Crystal  Space group  System  observed  Method  Remark  Result
Na6Cd2O2(O2)3  R3m  (0001) surface  -  r²SCAN+rVV10  -  surface energy γ 0.86 J/m^2
Sc2O5Se  P2_1/c  at T = 300 K  -  r2SCAN  -  median mean free path of heat-carrying phonons 43 nm; median vg of heat-carrying phonons 3.1 km s⁻¹; median τ of heat-carrying phonons 12 ps
indium gallium oxide (InGa7O12)  P-1  gallium vacancy (VGa), crystallographic site 2i, (x, y, z) = (0.16, 0.67, 0.05)  -  r²SCAN with HSE06 band edges  -  unpaired electron count at charge +3 0.00; unpaired electron count at charge +1 2; unpaired electron count at charge 0 1; unpaired electron count at charge -2 1; unpaired electron count at charge -3 0.00
rubidium potassium vanadium fluoride (RbK2VF6)  P2_1/c  -  -  r²SCAN+U  -  K quadrupolar coupling constant CQ (absolute value) 2.23 MHz; highest zero-field quadrupole resonance frequency of the K nuclei 1.27 MHz; main component Vzz of the EFG tensor at V 8.68 ×10²¹ V/m²; asymmetry parameter of the electric field gradient at V 0.09; V quadrupolar coupling constant CQ (absolute value) 10.9 MHz; highest zero-field quadrupole resonance frequency of the V nuclei 2.34 MHz
double perovskite IrMgNd2O6  -  -  -  r2SCAN  -  main component Vzz of the EFG tensor at Mg 0.69 ×10²¹ V/m²; asymmetry parameter of the electric field gradient at Mg 0.22; Mg quadrupolar coupling constant CQ (absolute value) 3.34 MHz; highest zero-field quadrupole resonance frequency of the Mg nuclei 0.992 MHz
silver mercury indium telluride (AgHg2InTe4)  I-42m  -  -  LDA  -  atomic volume 32.6 Å³/atom
potassium zinc antimonide (K4ZnSb2)  R-3m  under biaxial strain of +2% in the (10-10) plane  -  PET-OMAD-S+D3(BJ) (machine-learned potential)  -  atomic volume 39.4 Å³/atom
β-TaON  P21/c  N on O's site, in the growth that favours it most  -  r²SCAN with HSE06 band edges  further charges may be stable  formation energy (charge +3, Fermi level at VBM) -1.04 eV; formation energy (charge +2, Fermi level at VBM) 0.17 eV; formation energy (charge +1, Fermi level at VBM) 1.18 eV; formation energy (charge 0, Fermi level at VBM) 2.04 eV; formation energy (charge -1, Fermi level at VBM) 2.98 eV
Y-Co-Al compound Y10CoAl3  P6_3/mmc  -  -  r2SCAN  -  4d-projected local density of states at the Fermi level per eV per yttrium atom 0.77; 3d-projected local density of states at the Fermi level per eV per cobalt atom 0.33; 3p-projected local density of states at the Fermi level per eV per aluminum atom 0.45
Zn6S5Se  C2  -  -  PBEsol  -  E_form -0.80 eV atom⁻¹
EuK2SiSe5  P2_1/c  -  band gap 2.0 eV (monoclinic)  HSE06  -  calculated bandgap energy 1.94 eV
Sb2SeS2  Pnma  positive charge carriers (holes)  -  r²SCAN + SOC  The undoped crystal's own electrons and holes change the coefficient by 10 μV/K or more up to 10¹⁸ per cm³ at 600 K and up to 10¹⁹ at 900 K, and the second set's often at heavier doping and lower temperature too. Those values, of which some even have their sign reversed, hang on the gap, and on giving electrons and holes the same relaxation time. r2SCAN usually makes a gap too narrow. HSE06 gives these bands a gap of 0.73 eV  thermoelectric power at 900 K and a carrier density of 1e+18 cm⁻³ -18 μV K⁻¹; thermoelectric power at 900 K and a carrier density of 1e+19 cm⁻³ 268 μV K⁻¹; thermoelectric power at 900 K and a carrier density of 1e+20 cm⁻³ 220 μV K⁻¹; thermoelectric power at 900 K and a carrier density of 1e+21 cm⁻³ 101 μV K⁻¹
magnesium cadmium sulfide (Mg4CdS5)  P3m1  -  -  r2SCAN  -  static εr 6.8
Ca6Se5S  C2/m  electrons  -  r²SCAN + SOC  -  thermoelectric power at 300 K and a carrier density of 1e+18 cm⁻³ -497 μV K⁻¹; thermoelectric power at 300 K and a carrier density of 1e+19 cm⁻³ -301 μV K⁻¹; thermoelectric power at 300 K and a carrier density of 1e+20 cm⁻³ -126 μV K⁻¹; thermoelectric power at 300 K and a carrier density of 1e+21 cm⁻³ -29 μV K⁻¹
potassium uranium telluride (K3UTe4)  P2/c  -  -  r²SCAN+rVV10  -  U-projected spin moment magnitude from a calculation with spin-orbit coupling 1.52 μ_B
W3MoN4  Pmn21  neutral N vacancy (next to 1 Mo and 5 W), 32-atom cell, from the pure elements  -  MS-B86bl  doubtful: it includes the strain energy of another functional's geometry  E_f -0.70 eV